r2SCAN run on tetragonal Ba3Cu2Sc2O5S2 in I4/mmm, #139 finished: isochoric heat capacity (50 K) = 91 J/(mol K), isochoric heat capacity (100 K) = 179 J/(mol K), isochoric heat capacity (200 K) = 270 J/(mol K), isochoric heat capacity (298 K) = 305 J/(mol K), isochoric heat capacity (600 K) = 336 J/(mol K), isochoric heat capacity (1000 K) = 344 J/(mol K)
r2SCAN run on orthorhombic Zn2(SeO3)F2 in Pnma, #62 finished: isochoric heat capacity (50 K) = 28.0 J/(mol K), isochoric heat capacity (100 K) = 77.6 J/(mol K), isochoric heat capacity (200 K) = 135.2 J/(mol K), isochoric heat capacity (298 K) = 160.8 J/(mol K), isochoric heat capacity (600 K) = 187.2 J/(mol K), isochoric heat capacity (1000 K) = 195.2 J/(mol K)
r2SCAN run on TiP2S6 in Fdd2 finished: isochoric heat capacity (50 K) = 45.9 J/(mol K), isochoric heat capacity (100 K) = 99.0 J/(mol K), isochoric heat capacity (200 K) = 159.3 J/(mol K), isochoric heat capacity (298 K) = 187.2 J/(mol K), isochoric heat capacity (600 K) = 213.3 J/(mol K), isochoric heat capacity (1000 K) = 220.5 J/(mol K)
r²SCAN+rVV10 run on monoclinic Tl2CS3 in C2/c, #15 finished: isochoric heat capacity (50 K) = 67.8 J/(mol K), isochoric heat capacity (100 K) = 93.0 J/(mol K), isochoric heat capacity (200 K) = 115.2 J/(mol K), isochoric heat capacity (298 K) = 126.6 J/(mol K), isochoric heat capacity (600 K) = 141.6 J/(mol K), isochoric heat capacity (1000 K) = 146.4 J/(mol K); vs measured: Tl2CS3 (phase not stated): heat capacity = 136.5 J/(mol K) (298 K)
r2SCAN run on tetragonal NbP in I4_1md, #109 finished: isochoric heat capacity (50 K) = 4.0 J/(mol K), isochoric heat capacity (100 K) = 18.0 J/(mol K), isochoric heat capacity (200 K) = 36.2 J/(mol K), isochoric heat capacity (298 K) = 42.8 J/(mol K), isochoric heat capacity (600 K) = 48.0 J/(mol K), isochoric heat capacity (1000 K) = 49.2 J/(mol K)
r2SCAN run on monoclinic La2AgP2O in C2/m, #12 finished: isochoric heat capacity (50 K) = 43.2 J/(mol K), isochoric heat capacity (100 K) = 87.0 J/(mol K), isochoric heat capacity (200 K) = 124.8 J/(mol K), isochoric heat capacity (298 K) = 136.8 J/(mol K), isochoric heat capacity (600 K) = 146.4 J/(mol K), isochoric heat capacity (1000 K) = 148.2 J/(mol K)
r2SCAN run on orthorhombic Sr2SnO4 in Pbam, #55 finished: isochoric heat capacity (50 K) = 23.8 J/(mol K), isochoric heat capacity (100 K) = 65.1 J/(mol K), isochoric heat capacity (200 K) = 120.4 J/(mol K), isochoric heat capacity (298 K) = 144.2 J/(mol K), isochoric heat capacity (600 K) = 165.9 J/(mol K), isochoric heat capacity (1000 K) = 171.5 J/(mol K)
r2SCAN run on tetragonal NaGdRe4O16·4H2O in P-4n2, #118 finished: isochoric heat capacity (50 K) = 156 J/(mol K), isochoric heat capacity (100 K) = 289 J/(mol K), isochoric heat capacity (200 K) = 456 J/(mol K), isochoric heat capacity (298 K) = 551 J/(mol K), isochoric heat capacity (600 K) = 687 J/(mol K), isochoric heat capacity (1000 K) = 751 J/(mol K)
r2SCAN run on GeSiO4 in P3121 finished: isochoric heat capacity (50 K) = 15.0 J/(mol K), isochoric heat capacity (100 K) = 38.4 J/(mol K), isochoric heat capacity (200 K) = 73.2 J/(mol K), isochoric heat capacity (298 K) = 96.0 J/(mol K), isochoric heat capacity (600 K) = 129.0 J/(mol K), isochoric heat capacity (1000 K) = 141.0 J/(mol K)
r2SCAN run on Sr2LaPtO6 in P21/c finished: isochoric heat capacity (50 K) = 49 J/(mol K), isochoric heat capacity (100 K) = 108 J/(mol K), isochoric heat capacity (200 K) = 178 J/(mol K), isochoric heat capacity (298 K) = 209 J/(mol K), isochoric heat capacity (600 K) = 238 J/(mol K), isochoric heat capacity (1000 K) = 245 J/(mol K)
r²SCAN+rVV10 run on monoclinic LiCSO3F3 in P2_1/c, #14 finished: isochoric heat capacity (50 K) = 41.4 J/(mol K), isochoric heat capacity (100 K) = 68.4 J/(mol K), isochoric heat capacity (200 K) = 112.5 J/(mol K), isochoric heat capacity (298 K) = 142.2 J/(mol K), isochoric heat capacity (600 K) = 189.0 J/(mol K), isochoric heat capacity (1000 K) = 208.8 J/(mol K)
r2SCAN run on orthorhombic CuBSeS in I2_12_12_1, #24 finished: isochoric heat capacity (50 K) = 17.2 J/(mol K), isochoric heat capacity (100 K) = 41.2 J/(mol K), isochoric heat capacity (200 K) = 68.4 J/(mol K), isochoric heat capacity (298 K) = 81.6 J/(mol K), isochoric heat capacity (600 K) = 94.4 J/(mol K), isochoric heat capacity (1000 K) = 97.6 J/(mol K)
r²SCAN+U run on tetragonal Nd2Mo2O7 in I4_1/a, #88 finished: isochoric heat capacity (50 K) = 36 J/(mol K), isochoric heat capacity (100 K) = 91 J/(mol K), isochoric heat capacity (200 K) = 175 J/(mol K), isochoric heat capacity (298 K) = 217 J/(mol K), isochoric heat capacity (600 K) = 257 J/(mol K), isochoric heat capacity (1000 K) = 268 J/(mol K)
r2SCAN run on monoclinic Cu3In3O8 in P2_1/c, #14 finished: isochoric heat capacity (50 K) = 42 J/(mol K), isochoric heat capacity (100 K) = 113 J/(mol K), isochoric heat capacity (200 K) = 218 J/(mol K), isochoric heat capacity (298 K) = 274 J/(mol K), isochoric heat capacity (600 K) = 326 J/(mol K), isochoric heat capacity (1000 K) = 340 J/(mol K)
r2SCAN run on orthorhombic BaMn2O4(O2)2 in Fddd, #70 finished: isochoric heat capacity (50 K) = 40 J/(mol K), isochoric heat capacity (100 K) = 85 J/(mol K), isochoric heat capacity (200 K) = 158 J/(mol K), isochoric heat capacity (298 K) = 201 J/(mol K), isochoric heat capacity (600 K) = 249 J/(mol K), isochoric heat capacity (1000 K) = 264 J/(mol K)
r2SCAN run on monoclinic KEr(SO4)2 in P2_1/c, #14 finished: isochoric heat capacity (50 K) = 46 J/(mol K), isochoric heat capacity (100 K) = 101 J/(mol K), isochoric heat capacity (200 K) = 161 J/(mol K), isochoric heat capacity (298 K) = 198 J/(mol K), isochoric heat capacity (600 K) = 257 J/(mol K), isochoric heat capacity (1000 K) = 282 J/(mol K)